First-principles data

Q: What does r2SCAN+rVV10 give for CaI3(SCN) (P2_1, monoclinic)?
A: The unit-cell volume is 453.7 Å³ and the number of atoms in the cell is 14.

Q: What does LDA give for Al2ScInN4 (P2/m, monoclinic)?
A: The volume of the unit cell is 78.82 Å³ and the number of formula units Z is 1.